At the DFT (r2SCAN) level, AsInO3 (R3m, No. 160) (at 600 K) shows a κL,a of 3.3 W m⁻¹ K⁻¹, a lattice contribution to the b-axis thermal conductivity of 3.3 W m⁻¹ K⁻¹ and a phonon thermal conductivity parallel to c of 2.8 W m⁻¹ K⁻¹.
At the DFT (r2SCAN) level, calcium thioaluminate (Fddd, No. 70) (at 600 K) shows a lattice heat conductivity of 1.4 W m⁻¹ K⁻¹, a lattice thermal conductivity without isotope scattering of 1.4 W m⁻¹ K⁻¹, a κL at 100 nm grain size of 1.3 W m⁻¹ K⁻¹, a lattice component of thermal diffusivity of 0.78 mm²/s, a CV/V of 1.82 MJ/(m³ K) and an anharmonic phonon linewidth as a percentage of phonon frequency (weighted by heat capacity) of 3.8.
At the r2SCAN+rVV10 level, PSbSr2Zn (Cmc21, No. 36) (at 300 K) shows a lattice heat conductivity of 2.2 W m⁻¹ K⁻¹, a lattice thermal conductivity without isotope scattering of 2.2 W m⁻¹ K⁻¹, a κL at 100 nm grain size of 1.6 W m⁻¹ K⁻¹, a lattice component of thermal diffusivity of 1.6 mm²/s, a CV/V of 1.38 MJ/(m³ K) and an anharmonic phonon linewidth as a percentage of phonon frequency (weighted by heat capacity) of 1.6.
According to DFT (r2SCAN), H4Na2Pd (I4/mmm, No. 139) (at 300 K) has a lattice heat conductivity of 4.0 W m⁻¹ K⁻¹, a lattice thermal conductivity without isotope scattering of 4.1 W m⁻¹ K⁻¹, a κL at 100 nm grain size of 3.3 W m⁻¹ K⁻¹, a lattice component of thermal diffusivity of 2.1 mm²/s, a CV/V of 1.88 MJ/(m³ K) and an anharmonic phonon linewidth as a percentage of phonon frequency (weighted by heat capacity) of 5.5.
At the DFT (r2SCAN) level, titanite-type AlCaFO4Si (at 300 K) shows a lattice heat conductivity of 7.6 W m⁻¹ K⁻¹, a lattice thermal conductivity without isotope scattering of 7.6 W m⁻¹ K⁻¹, a κL at 100 nm grain size of 5.5 W m⁻¹ K⁻¹, a lattice component of thermal diffusivity of 2.9 mm²/s, a CV/V of 2.60 MJ/(m³ K) and an anharmonic phonon linewidth as a percentage of phonon frequency (weighted by heat capacity) of 1.8.
At the DFT (r2SCAN) level, monoclinic STa6 (at 300 K) (remark: metallic, and in good metals electrons carry most of the heat; the lattice part leaves out scattering by electrons, so may be too high) shows a lattice heat conductivity of 6.7 W m⁻¹ K⁻¹, a lattice thermal conductivity without isotope scattering of 6.7 W m⁻¹ K⁻¹, a κL at 100 nm grain size of 4.0 W m⁻¹ K⁻¹, a lattice component of thermal diffusivity of 3.0 mm²/s, a CV/V of 2.23 MJ/(m³ K) and an anharmonic phonon linewidth as a percentage of phonon frequency (weighted by heat capacity) of 0.53.
According to DFT (r2SCAN), BaNi2S4 (P21/m) (at 300 K) has a κL,a of 5.2 W m⁻¹ K⁻¹, a lattice contribution to the b-axis thermal conductivity of 6.5 W m⁻¹ K⁻¹ and a phonon thermal conductivity parallel to c of 3.3 W m⁻¹ K⁻¹.
According to r2SCAN+rVV10, O3SiSn (R-3, No. 148) (at 600 K) has a lattice heat conductivity of 12 W m⁻¹ K⁻¹, a lattice thermal conductivity without isotope scattering of 13 W m⁻¹ K⁻¹, a κL at 100 nm grain size of 6.1 W m⁻¹ K⁻¹, a lattice component of thermal diffusivity of 4.5 mm²/s, a CV/V of 2.76 MJ/(m³ K) and an anharmonic phonon linewidth as a percentage of phonon frequency (weighted by heat capacity) of 2.3.
At the DFT (r2SCAN) level, CdGeIn2N4 (I-42m, No. 121) (at 300 K) shows a κL,a of 37 W m⁻¹ K⁻¹, a lattice contribution to the b-axis thermal conductivity of 37 W m⁻¹ K⁻¹ and a phonon thermal conductivity parallel to c of 33 W m⁻¹ K⁻¹.
At the r2SCAN+U level, CrNiO5P (C2/c, No. 15) (at 600 K) shows a κL,a of 7.1 W m⁻¹ K⁻¹, a lattice contribution to the b-axis thermal conductivity of 6.9 W m⁻¹ K⁻¹ and a phonon thermal conductivity parallel to c of 5.3 W m⁻¹ K⁻¹.
At the DFT (r2SCAN) level, magnesium sulfide (P63mc, No. 186) (at 600 K) shows a κL,a of 14 W m⁻¹ K⁻¹, a lattice contribution to the b-axis thermal conductivity of 14 W m⁻¹ K⁻¹ and a phonon thermal conductivity parallel to c of 11 W m⁻¹ K⁻¹.
At the r2SCAN+U level, O9SrV4 (P4/n, No. 85) (at 600 K) shows a κL,a of 4.5 W m⁻¹ K⁻¹, a lattice contribution to the b-axis thermal conductivity of 4.5 W m⁻¹ K⁻¹ and a phonon thermal conductivity parallel to c of 1.9 W m⁻¹ K⁻¹.
At the DFT (r2SCAN) level, La2CuSnO6 (P21/m) (at 600 K) shows a lattice heat conductivity of 1.8 W m⁻¹ K⁻¹, a lattice thermal conductivity without isotope scattering of 1.8 W m⁻¹ K⁻¹, a κL at 100 nm grain size of 1.6 W m⁻¹ K⁻¹, a lattice component of thermal diffusivity of 0.59 mm²/s, a CV/V of 3.01 MJ/(m³ K) and an anharmonic phonon linewidth as a percentage of phonon frequency (weighted by heat capacity) of 6.1.
At the DFT (r2SCAN) level, BiDyNi (F-43m, No. 216) (at 600 K) shows a lattice heat conductivity of 4.9 W m⁻¹ K⁻¹, a lattice thermal conductivity without isotope scattering of 4.9 W m⁻¹ K⁻¹, a κL at 100 nm grain size of 3.8 W m⁻¹ K⁻¹, a lattice component of thermal diffusivity of 2.6 mm²/s, a CV/V of 1.86 MJ/(m³ K) and an anharmonic phonon linewidth as a percentage of phonon frequency (weighted by heat capacity) of 1.9.
At the r2SCAN+rVV10 level, InAsS4 (I-4) (at 300 K) shows a κL,a of 2.2 W m⁻¹ K⁻¹, a lattice contribution to the b-axis thermal conductivity of 2.2 W m⁻¹ K⁻¹ and a phonon thermal conductivity parallel to c of 3.4 W m⁻¹ K⁻¹.
At the DFT (r2SCAN) level, marcasite-type ruthenium diphosphide (Pnnm, No. 58) (at 600 K) shows a lattice heat conductivity of 19 W m⁻¹ K⁻¹, a lattice thermal conductivity without isotope scattering of 20 W m⁻¹ K⁻¹, a κL at 100 nm grain size of 13 W m⁻¹ K⁻¹, a lattice component of thermal diffusivity of 7.1 mm²/s, a CV/V of 2.70 MJ/(m³ K) and an anharmonic phonon linewidth as a percentage of phonon frequency (weighted by heat capacity) of 0.84.
According to r2SCAN+rVV10, BaNa3Sb3Sr2 (Amm2, No. 38) (at 300 K) has a lattice heat conductivity of 2.2 W m⁻¹ K⁻¹, a lattice thermal conductivity without isotope scattering of 2.2 W m⁻¹ K⁻¹, a κL at 100 nm grain size of 1.6 W m⁻¹ K⁻¹, a lattice component of thermal diffusivity of 1.8 mm²/s, a CV/V of 1.24 MJ/(m³ K) and an anharmonic phonon linewidth as a percentage of phonon frequency (weighted by heat capacity) of 1.4.
At the DFT (r2SCAN) level, aluminium sulfide (Cc, No. 9) (at 600 K) shows a κL,a of 4.4 W m⁻¹ K⁻¹, a lattice contribution to the b-axis thermal conductivity of 3.4 W m⁻¹ K⁻¹ and a phonon thermal conductivity parallel to c of 5.8 W m⁻¹ K⁻¹.
At the DFT (r2SCAN) level, N3WY (C2/c, No. 15) (at 600 K) shows a κL,a of 3.1 W m⁻¹ K⁻¹, a lattice contribution to the b-axis thermal conductivity of 2.6 W m⁻¹ K⁻¹ and a phonon thermal conductivity parallel to c of 5.1 W m⁻¹ K⁻¹.
At the r2SCAN+U level, O7V3Zn (P-1, No. 2) (at 300 K) shows a κL,a of 2.2 W m⁻¹ K⁻¹, a lattice contribution to the b-axis thermal conductivity of 2.0 W m⁻¹ K⁻¹ and a phonon thermal conductivity parallel to c of 2.1 W m⁻¹ K⁻¹.
According to r2SCAN+rVV10, WMoSe3S (P-6m2) (at 600 K) has a lattice heat conductivity of 22 W m⁻¹ K⁻¹, a lattice thermal conductivity without isotope scattering of 24 W m⁻¹ K⁻¹, a κL at 100 nm grain size of 12 W m⁻¹ K⁻¹, a lattice component of thermal diffusivity of 11 mm²/s, a CV/V of 2.02 MJ/(m³ K) and an anharmonic phonon linewidth as a percentage of phonon frequency (weighted by heat capacity) of 0.53.
At the DFT (r2SCAN) level, O3PdSr (Cmcm, No. 63) (at 600 K) shows a κL,a of 18 W m⁻¹ K⁻¹, a lattice contribution to the b-axis thermal conductivity of 6.5 W m⁻¹ K⁻¹ and a phonon thermal conductivity parallel to c of 10 W m⁻¹ K⁻¹.
At the r2SCAN+rVV10 level, strontium zirconium selenide (Pnma, No. 62) (at 300 K) shows a κL,a of 1.2 W m⁻¹ K⁻¹, a lattice contribution to the b-axis thermal conductivity of 3.0 W m⁻¹ K⁻¹ and a phonon thermal conductivity parallel to c of 1.0 W m⁻¹ K⁻¹.
At the DFT (r2SCAN) level, CaIn2P2 (P63/mmc) (at 300 K) shows a lattice heat conductivity of 6.0 W m⁻¹ K⁻¹, a lattice thermal conductivity without isotope scattering of 6.1 W m⁻¹ K⁻¹, a κL at 100 nm grain size of 3.3 W m⁻¹ K⁻¹, a lattice component of thermal diffusivity of 3.9 mm²/s, a CV/V of 1.55 MJ/(m³ K) and an anharmonic phonon linewidth as a percentage of phonon frequency (weighted by heat capacity) of 1.5.